With r2SCAN, we obtain for tetragonal Hf<sub>2</sub>NbMn in P4/mmm, No. 123 an intensity reflection coefficient at 450 nm of 45 %, an intensity reflection coefficient at 550 nm of 50 %, an intensity reflection coefficient at 633 nm of 60 % and an intensity reflection coefficient at 650 nm of 61 %.
With r2SCAN, we obtain for orthorhombic HfTiRh<sub>2</sub> in Cmcm, No. 63 an intensity reflection coefficient at 450 nm of 43 %, an intensity reflection coefficient at 550 nm of 49 %, an intensity reflection coefficient at 633 nm of 51 % and an intensity reflection coefficient at 650 nm of 52 %.
Calculations on tetragonal Y<sub>4</sub>MgTe<sub>5</sub> in I4/m, No. 87 with r²SCAN+rVV10 yield an intensity reflection coefficient at 450 nm of 17 %, an intensity reflection coefficient at 550 nm of 13 %, an intensity reflection coefficient at 633 nm of 35 % and an intensity reflection coefficient at 650 nm of 40 %.
Calculations on trigonal V<sub>4</sub>Mo<sub>2</sub>Ru<sub>3</sub> in P-3m1, No. 164 with r2SCAN yield an intensity reflection coefficient at 450 nm of 63 %, an intensity reflection coefficient at 550 nm of 62 %, an intensity reflection coefficient at 633 nm of 65 % and an intensity reflection coefficient at 650 nm of 65 %.
With r2SCAN, we obtain for orthorhombic YbPdAl in Pnma, No. 62 an intensity reflection coefficient at 450 nm of 59 %, an intensity reflection coefficient at 550 nm of 62 %, an intensity reflection coefficient at 633 nm of 60 % and an intensity reflection coefficient at 650 nm of 60 %.
Calculations on monoclinic Ni<sub>2</sub>PtTe<sub>6</sub> in C2/m, No. 12 with r²SCAN+rVV10 yield an intensity reflection coefficient at 450 nm of 60 %, an intensity reflection coefficient at 550 nm of 66 %, an intensity reflection coefficient at 633 nm of 67 % and an intensity reflection coefficient at 650 nm of 66 %.
With r2SCAN, we obtain for rhombohedral BaCu<sub>6</sub>Al<sub>12</sub> in R-3m, No. 166 an intensity reflection coefficient at 450 nm of 69 %, an intensity reflection coefficient at 550 nm of 68 %, an intensity reflection coefficient at 633 nm of 68 % and an intensity reflection coefficient at 650 nm of 68 %.
With r2SCAN, we obtain for A15 Nb3Si in Pm-3n an intensity reflection coefficient at 450 nm of 52 %, an intensity reflection coefficient at 550 nm of 58 %, an intensity reflection coefficient at 633 nm of 56 % and an intensity reflection coefficient at 650 nm of 56 %.